Simulation summary

Q: What does HSE06 with spin–orbit coupling give for conduction electrons in orthorhombic CdSnAsP (space group I212121)?
A: The highest power factor over relaxation time (300 K) is 0.91 ×10¹⁰ W/(m K² s), the highest power factor over relaxation time (600 K) is 2.5 ×10¹⁰ W/(m K² s) and the highest power factor over relaxation time (900 K) is 4.9 ×10¹⁰ W/(m K² s).

Task: estimate the r2SCAN with spin–orbit coupling result for free holes in orthorhombic LiGe2N3 (space group Cmc21).
Answer: highest power factor over relaxation time (300 K) 33 ×10¹⁰ W/(m K² s), highest power factor over relaxation time (600 K) 42 ×10¹⁰ W/(m K² s) and highest power factor over relaxation time (900 K) 41 ×10¹⁰ W/(m K² s)

Task: estimate the HSE06 with spin–orbit coupling result for holes in CuGa3P2Se2 (space group P-4m2).
Answer: highest power factor over relaxation time (with a coefficient of at least 100 microvolt per K, 300 K) 12 ×10¹⁰ W/(m K² s)

Q: What does r2SCAN with spin–orbit coupling give for electrons in Ba5Sb3F (space group I4/mcm) (remark: The undoped crystal's own electrons and holes change the coefficient by 10 μV/K or more up to 10¹⁸ per cm³ at 900 K, and the second set's often at heavier doping and lower temperature too. Those values hang on the gap, and on giving electrons and holes the same relaxation time. r2SCAN usually makes a gap too narrow. HSE06 gives these bands a gap of 0.95 eV)?
A: The highest power factor over relaxation time (300 K) is 11 ×10¹⁰ W/(m K² s), the highest power factor over relaxation time (600 K) is 25 ×10¹⁰ W/(m K² s) and the highest power factor over relaxation time (900 K) is 32 ×10¹⁰ W/(m K² s).

Task: estimate the r2SCAN with spin–orbit coupling result for free holes in monoclinic Sb3O4F (space group P21/c).
Answer: highest power factor over relaxation time (300 K) 4.7 ×10¹⁰ W/(m K² s), highest power factor over relaxation time (600 K) 10 ×10¹⁰ W/(m K² s) and highest power factor over relaxation time (900 K) 16 ×10¹⁰ W/(m K² s)

Q: What does HSE06 hybrid DFT give for free holes in tetragonal Ba3Tb2O5Cl2 (space group I4/mmm)?
A: The highest power factor over relaxation time (300 K) is 21 ×10¹⁰ W/(m K² s), the highest power factor over relaxation time (600 K) is 48 ×10¹⁰ W/(m K² s) and the highest power factor over relaxation time (900 K) is 60 ×10¹⁰ W/(m K² s).

Q: What does HSE06 with spin–orbit coupling give for conduction electrons in triclinic Li3B7O12 (space group P-1)?
A: The highest power factor over relaxation time (300 K) is 3.6 ×10¹⁰ W/(m K² s), the highest power factor over relaxation time (600 K) is 9.7 ×10¹⁰ W/(m K² s) and the highest power factor over relaxation time (900 K) is 16 ×10¹⁰ W/(m K² s).

Q: What does HSE06 with spin–orbit coupling give for holes in BiCuOSe (space group P4/nmm)?
A: The highest power factor over relaxation time (300 K) is 35 ×10¹⁰ W/(m K² s), the highest power factor over relaxation time (600 K) is 56 ×10¹⁰ W/(m K² s) and the highest power factor over relaxation time (900 K) is 70 ×10¹⁰ W/(m K² s).

Q: What does r2SCAN with spin–orbit coupling give for free holes in trigonal SrAg2Se2 (space group P-3m1) (remark: The undoped crystal's own electrons and holes change the coefficient by 10 μV/K or more up to 10¹⁸ per cm³ at 900 K, and the second set's often at heavier doping and lower temperature too. Those values hang on the gap, and on giving electrons and holes the same relaxation time. r2SCAN usually makes a gap too narrow. HSE06 gives these bands a gap of 1.39 eV)?
A: The highest power factor over relaxation time (with a coefficient of at least 100 microvolt per K, 300 K) is 8.3 ×10¹⁰ W/(m K² s).

Q: What does r2SCAN with spin–orbit coupling give for free holes in β-MgMoO4 (remark: The holes are so heavy that they may hop rather than move in bands, which the calculation assumes)?
A: The highest power factor over relaxation time (300 K) is 6.9 ×10¹⁰ W/(m K² s), the highest power factor over relaxation time (600 K) is 11 ×10¹⁰ W/(m K² s) and the highest power factor over relaxation time (900 K) is 14 ×10¹⁰ W/(m K² s).

Task: estimate the r2SCAN with spin–orbit coupling result for electrons in RuBr3 (space group Pmmn) (remark: The undoped crystal's own electrons and holes change the coefficient by 10 μV/K or more up to 10¹⁹ per cm³ at 300 K, up to 10²⁰ at 600 K and up to 10²¹ at 900 K, and the second set's often at heavier doping and lower temperature too. Those values hang on the gap, and on giving electrons and holes the same relaxation time. r2SCAN usually makes a gap too narrow. HSE06 gives these bands a gap of 1.11 eV).
Answer: highest power factor over relaxation time (300 K) 12 ×10¹⁰ W/(m K² s), highest power factor over relaxation time (600 K) 18 ×10¹⁰ W/(m K² s) and highest power factor over relaxation time (900 K) 17 ×10¹⁰ W/(m K² s)

Task: estimate the r2SCAN with spin–orbit coupling result for free holes in monoclinic Hg2CdTe3 (space group Cc) (remark: The undoped crystal's own electrons and holes change the coefficient by 10 μV/K or more up to 10¹⁹ per cm³ at 300 K, up to 10¹⁹ at 600 K and up to 10²⁰ at 900 K, and the second set's often at heavier doping and lower temperature too. Those values, of which some even have their sign reversed, hang on the gap, and on giving electrons and holes the same relaxation time. r2SCAN can close a real gap. HSE06 gives these bands a gap of 0.18 eV).
Answer: highest power factor over relaxation time (with a coefficient of at least 100 microvolt per K, 600 K) 13 ×10¹⁰ W/(m K² s)

Task: estimate the r2SCAN with spin–orbit coupling result for conduction electrons in monoclinic BaAsS3 (space group P21/c).
Answer: highest power factor over relaxation time (300 K) 13 ×10¹⁰ W/(m K² s), highest power factor over relaxation time (600 K) 17 ×10¹⁰ W/(m K² s) and highest power factor over relaxation time (900 K) 16 ×10¹⁰ W/(m K² s)

Task: estimate the r2SCAN with spin–orbit coupling result for free holes in orthorhombic Bi2TiO5 (space group Cmc21).
Answer: highest power factor over relaxation time (300 K) 7.8 ×10¹⁰ W/(m K² s), highest power factor over relaxation time (600 K) 17 ×10¹⁰ W/(m K² s) and highest power factor over relaxation time (900 K) 20 ×10¹⁰ W/(m K² s)

Task: estimate the HSE06 with spin–orbit coupling result for free holes in trigonal Pd3P2S8 (space group P-3m1).
Answer: highest power factor over relaxation time (300 K) 8.4 ×10¹⁰ W/(m K² s), highest power factor over relaxation time (600 K) 19 ×10¹⁰ W/(m K² s) and highest power factor over relaxation time (900 K) 26 ×10¹⁰ W/(m K² s)

Q: What does r2SCAN with spin–orbit coupling give for conduction electrons in monoclinic CsAuCl4 (space group C2/c)?
A: The highest power factor over relaxation time (300 K) is 14 ×10¹⁰ W/(m K² s).